PBE run on NTa, film, in (11-20) orientation,, about 9 Å thick, with Mo for the outermost Ta finished: average nearest-neighbor distance = 2.150 Å, thickness d from the bottommost to the topmost atom = 7.072 Å, substituent–host NN distance in the slab = 2.045 Å